Within r2SCAN, P2Rh7Sr3 (space group #166) is found to have a states at the Fermi level of 0.66 per eV per atom.
Ag2IrSn8 (space group #2) was studied in r2SCAN, where its states at the Fermi level equals 0.40 per eV per atom.
NbV4Mn5 (space group P4/mmm) was studied in r2SCAN, where its states at the Fermi level equals 0.50 per eV per atom.
Within r2SCAN, Cu2SrZn (space group #166) is found to have a states at the Fermi level of 0.43 per eV per atom.
Cu9MgY2 (space group #166) was studied in r2SCAN, where its states at the Fermi level equals 0.48 per eV per atom.
Within r2SCAN, AuBiPd6 (space group #123) is found to have a states at the Fermi level of 0.69 per eV per atom.
IrSc3Si3 (space group #12) was studied in r2SCAN, where its states at the Fermi level equals 0.45 per eV per atom.
Within r2SCAN, LaNiPdY (space group #38) is found to have a states at the Fermi level of 0.66 per eV per atom.
Au3In5Yb2 (space group #36) was studied in r2SCAN, where its states at the Fermi level equals 0.62 per eV per atom.
AgBa8Sn2 (space group #12) was studied in r2SCAN, where its states at the Fermi level equals 0.36 per eV per atom.
Within r2SCAN, AlGe3Sr4 (space group #25) is found to have a states at the Fermi level of 0.26 per eV per atom.
Within r2SCAN, Er10Mn13C18 (space group I-43m) is found to have a states at the Fermi level of 0.14 per eV per atom.
Ag12La (space group #139) was studied in r2SCAN, where its states at the Fermi level equals 0.31 per eV per atom.
CaInPd4Zn2 (space group #166) was studied in r2SCAN, where its states at the Fermi level equals 0.42 per eV per atom.
Rh3Zn (space group #65) was studied in r2SCAN, where its states at the Fermi level equals 0.84 per eV per atom.
Within r2SCAN+rVV10, Ca2LaZn2Si2 (space group R-3m) is found to have a states at the Fermi level of 0.53 per eV per atom.